Computed values

| Crystal | Symmetry | Case | Method | Remark | Result |
|---|---|---|---|---|---|
| β-Si3N4 | P63/m | Ti on Si's site | hybrid DFT (HSE06) | further charges may be stable | E_ZPL (hole capture, initial charge -1) 3.58 eV; Franck-Condon shift d_FC for capture of a hole by a center of charge -1 0.74 eV; ⟨ħω⟩ (h⁺ capture, initial q = -1) 108 meV; lower bound on the electron–phonon coupling strength (Huang–Rhys S) for hole capture at defect charge -1 6.9; classical nonradiative hole-trapping barrier (defect charge -1 before capture) 2.71 eV; luminescence peak if a centre of charge -1 captures a hole radiatively 2.84 eV |
| Ca5(BO3)3F | Cm | Ca vacancy, site 4b at 0.11 0.38 0.29 | r2SCAN with HSE06 band edges | - | 0–0 transition energy for electron capture starting from charge state -1 4.11 eV; Franck–Condon shift for electron capture at charge -1 1.56 eV; mean phonon energy E_ph for capture of an electron by the -1 charge state 81 meV; classical electron capture barrier ΔE_b (initial charge -1) 1.04 eV; vertical emission energy for radiative electron capture by the -1 state 2.55 eV; photoluminescence linewidth at room temperature for recombination of a conduction-band electron with the defect in charge state -1 0.87 eV |
| alpha-cristobalite GeO2 | P4_12_12 | substitutional As on the Ge site | r2SCAN with HSE06 band edges | - | E_ZPL (hole capture, initial charge -1) 3.61 eV; Franck-Condon shift d_FC for capture of a hole by a center of charge -1 1.79 eV; ⟨ħω⟩ (h⁺ capture, initial q = -1) 38 meV; lower bound on the electron–phonon coupling strength (Huang–Rhys S) for hole capture at defect charge -1 47.3; classical nonradiative hole-trapping barrier (defect charge -1 before capture) 0.46 eV; luminescence peak if a centre of charge -1 captures a hole radiatively 1.82 eV |
| orthorhombic Al5As3S3 | Pmm2 | substitutional Mn on the Al site, Wyckoff position 2h (0.5, 0.18, 0.5) | r2SCAN with HSE06 band edges | - | 0–0 transition energy for electron capture starting from charge state 0 1.51 eV; Franck–Condon shift for electron capture at charge 0 0.22 eV; mean phonon energy E_ph for capture of an electron by the 0 charge state 40 meV; vertical emission energy for radiative electron capture by the 0 state 1.30 eV |
| rhombohedral Ba2LaSbO6 | R-3 | Ba-on-La antisite defect | r2SCAN with HSE06 band edges | - | 0–0 transition energy for electron capture starting from charge state 0 4.74 eV; Franck–Condon shift for electron capture at charge 0 1.40 eV; mean phonon energy E_ph for capture of an electron by the 0 charge state 50 meV; lower bound on the electron–phonon coupling strength (Huang–Rhys S) for electron capture at defect charge 0 27.9; classical electron capture barrier ΔE_b (initial charge 0) 1.98 eV; vertical emission energy for radiative electron capture by the 0 state 3.33 eV |
| berndtite (SnS2) | P-3m1 | S vacancy | r2SCAN+rVV10 with HSE06 band edges | further charges may be stable | E_ZPL (hole capture, initial charge +1) 1.25 eV; Franck-Condon shift d_FC for capture of a hole by a center of charge +1 0.58 eV; ⟨ħω⟩ (h⁺ capture, initial q = +1) 23 meV; lower bound on the electron–phonon coupling strength (Huang–Rhys S) for hole capture at defect charge +1 25.8; classical nonradiative hole-trapping barrier (defect charge +1 before capture) 0.19 eV; luminescence peak if a centre of charge +1 captures a hole radiatively 0.67 eV |
| gamma-Sr2GeSe4 | - | substitutional F on the Se site, on the 4b lattice site at 0.25, 0.08, 0.81 | r2SCAN+rVV10 with HSE06 band edges | further charges may be stable | E_ZPL (hole capture, initial charge -1) 1.61 eV; Franck-Condon shift d_FC for capture of a hole by a center of charge -1 0.78 eV; ⟨ħω⟩ (h⁺ capture, initial q = -1) 21 meV; lower bound on the electron–phonon coupling strength (Huang–Rhys S) for hole capture at defect charge -1 37.9; classical nonradiative hole-trapping barrier (defect charge -1 before capture) 0.22 eV; luminescence peak if a centre of charge -1 captures a hole radiatively 0.83 eV |
| alpha-TiNBr | Pmmn | interstitial N | r2SCAN+rVV10 with HSE06 band edges | further charges may be stable | E_ZPL (hole capture, initial charge -1) 1.01 eV; Franck-Condon shift d_FC for capture of a hole by a center of charge -1 0.79 eV; ⟨ħω⟩ (h⁺ capture, initial q = -1) 60 meV; classical nonradiative hole-trapping barrier (defect charge -1 before capture) 0.02 eV |